Computed values

At the MACE-MPA-0 (machine-learned potential) level, Cs2KIrO6 (Fm-3m) (remark: without LO-TO splitting) shows a highest zone-center phonon of 741 cm⁻¹.
According to r2SCAN meta-GGA, CrB-type ZrPt has an interband ε2 (3 eV) of 12 and an interband ε2 (5 eV) of 11.
According to r²SCAN+rVV10, AgInSeS (Cc) (at 300 K) has a lattice thermal conductivity within one 100 nm grain (a) of 0.42 W/(m K), a lattice thermal conductivity within one 100 nm grain (b) of 0.38 W/(m K) and a lattice thermal conductivity within one 100 nm grain (c) of 0.50 W/(m K).
At the HSE06 hybrid DFT level, the point defect Cu_{Si} in CuSi₂P₃ (No. 9) (4a position with (x, y, z) = (0.01, 0.25, 0.5)) (remark: further charges may be stable) shows a transition level above valence band (0/-1) of 0.05 eV, a transition level below conduction band (0/-1) of 0.93 eV, a transition level above valence band (-1/-2) of 0.65 eV and a transition level below conduction band (-1/-2) of 0.33 eV.
At the OFR2 level, Nb₃TiC₂Sn₂ (No. 156) shows a formation energy of -0.60 eV per atom.
According to r2SCAN meta-GGA, amorphous germanium-arsenic-tellurium-selenium (34 at.% Ge, 26 at.% As, 9 at.% Te and 31 at.% Se) (remark: a learned potential made the glass) has a static dielectric constant of 17.209.
According to r²SCAN+SOC, the point defect Cd_{Ga} (site 3 of 3) in Ga₃AlAs₄ (No. 4) (substituted fraction x = 1/12) (remark: doubtful: it includes the strain energy of another functional's geometry) has a substitution energy of 0.75 eV.
At the r2SCAN meta-GGA level, Zr₂S₃ (No. 163) shows a nearest neighbours (Zr–S) of 2.59 Å.
At the r²SCAN shifted to the HSE06 gap level, CaGeWO6 (P-31c) shows a refractive index at long wavelengths of 2.03, an electronic permittivity of 4.10, a refractive index at 589 nm of 2.08, a birefringence at long wavelengths of 0.127, a birefringence at 589 nm of 0.141 and a Abbe number of 25.
According to r2SCAN meta-GGA, Zn₂ZrF₈ (No. 12) has a bulk modulus of 72 GPa.
According to r²SCAN+rVV10, Ba₂GaGeP (No. 11) has a bulk modulus of 33 GPa.
At the DFT-LDA level, cubic calcium metasilicate perovskite (No. 221) ((110) biaxial strain, ε = +4.5%) shows a static dielectric constant of 40.0. Experiment gives unstrained CaSiO3 (wollastonite, P-1) a static permittivity of 6.17 (293 K).
According to r²SCAN+D3(BJ), a sheet of PbZnSeTe (No. 156) (2-layer stack) has a cleavage energy of 0.27 J/m².
At the r²SCAN + SOC level, TaCoRhPd (No. 47) shows an orbital moments (spins along b, Ta) of -0.007 μB, an orbital moments (spins along b, Co) of 0.083 μB and an orbital moments (spins along c, Co) of 0.055 μB.
According to r²SCAN+rVV10, SrAgCrTe₃ (No. 11) has a magnetic moment of 0.00 μB per atom.
According to r2SCAN meta-GGA, BaNb₂N₄ (No. 9) has a mean phonon frequency (Ba) of 86 cm-1, a mean phonon frequency (Nb) of 253 cm-1 and a mean phonon frequency (N) of 486 cm-1.
According to HSEsol, Fe2Pt3 (Fdd2) has a magnetic moment of 1.62 μB per atom.
At the r2SCAN meta-GGA level, Y6Zn4InGa (C2/m) shows a lowest optical phonon at the zone centre (negative if imaginary) of 70.13 cm⁻¹.
At the SOGGA level, AlB₂P₃ (No. 156) (under 4 GPa) shows a lowest optical phonon at the zone centre (negative if imaginary) of 93.58 cm⁻¹.
According to HSE06 + SOC, holes in RhTaO4 (I41md) has a highest power factor over relaxation time (300 K) of 9.5 ×10¹⁰ W/(m K² s), a highest power factor over relaxation time (600 K) of 21 ×10¹⁰ W/(m K² s) and a highest power factor over relaxation time (900 K) of 28 ×10¹⁰ W/(m K² s).
According to r2SCAN meta-GGA, SrRh (Pnma) has a Curie Weiss temperature of 159 K.
According to r2SCAN meta-GGA, Ru₂GeSi (No. 123) has an interband ε2 (3 eV) of 21 and an interband ε2 (5 eV) of 6.3.
At the r²SCAN+rVV10 level, SrZrAs₂ (No. 194) shows a shear modulus of 44.7 GPa, a Young's modulus of 112 GPa, a Poisson ratio of 0.25, a density of 5.53 g/cm³, a hydrostatic bulk modulus of 74.1 GPa and a universal anisotropy index of 0.19.
According to r²SCAN + SOC, holes in BaC2O2N2 (R-3c) (remark: The holes are so heavy that they may hop rather than move in bands, which the calculation assumes) has a Seebeck coefficient at 300 K (doping 1e+18 per cm³) of 772 μV/K, a Seebeck coefficient at 300 K (doping 1e+19 per cm³) of 573 μV/K, a Seebeck coefficient at 300 K (doping 1e+20 per cm³) of 374 μV/K and a Seebeck coefficient at 300 K (doping 1e+21 per cm³) of 172 μV/K.
At the PBE0 level, the Mg_{Zn}-V_{Ga} complex in IGZO (No. 10) (modeled as an ordered alloy) (remark: the host may rearrange around Mg_Zn–v_Ga(0)) shows a transition level above valence band (0/-3) of 2.05 eV.
At the r2SCAN meta-GGA level, VFeSb (F-43m) shows a rms displacement along one axis at 298 K (V) of 0.075 Å, a rms displacement along one axis at 298 K (Fe) of 0.074 Å and a rms displacement along one axis at 298 K (Sb) of 0.071 Å.
At the r2SCAN meta-GGA level, YIrGe (No. 62) shows a resistivity times mean free path along worst axis of 40.4 ×10⁻¹⁶ Ω m².
At the r²SCAN+rVV10 level, the YGa₂(0001)/BaTiF₆(11-20) interface shows a shortest distance across of 2.15 Å and an interface dipole of -0.95 eV.
At the r2SCAN meta-GGA level, Zr₃Cr₈Al (No. 1) shows a volume of 16.4 Å³ per atom.
According to r2SCAN meta-GGA, SrSF (No. 64) (at a temperature of 300 K) has a frequency below which heat is carried in 100 nm grains (50%) of 75 cm-1 and a frequency below which heat is carried in 100 nm grains (90%) of 190 cm-1.
According to r²SCAN with HSE06 band edges, the Ag/AlGaAs₂(001) interface (remark: this method failed a lab check: a barrier's change between two contacts on one III–V crystal; this method failed a lab check: a barrier's change between two nitrides or other such compounds on Si or Ge) has an electron barrier of 1.14 eV and a hole barrier of 0.60 eV.
At the r2SCAN meta-GGA level, LiScP2O7 (P21) shows a shear modulus of 42.6 GPa, a Young's modulus of 103 GPa, a Poisson ratio of 0.21, a density of 2.72 g/cm³, a hydrostatic bulk modulus of 50.0 GPa and a universal anisotropy index of 1.2.